First-principles data

RhIrO4 [P2_1/c] was studied in r²SCAN, where its net magnetic moment μ equals 0.0 μ_B/atom.